r²SCAN+rVV10 predicts that Ag2ZnSeBr2 (Cmc2_1) has a cell volume of 636.0 Å³ and a number of formula units Z of 4. MACE-MPA-0 (machine-learned potential) predicts that marcasite FeTe2 (Pnnm) has a cell volume (Z = 2) of 123.5 Å³. PBEsol gives Ta2ZrTiSi4 (Pm) a cell volume of 123.1 Å³ and a number of formula units Z of 1. PBEsol gives Cr3SnO8 (chromium tin oxide) (P2) a cell volume of 118.6 Å³ and a number of formula units Z of 1.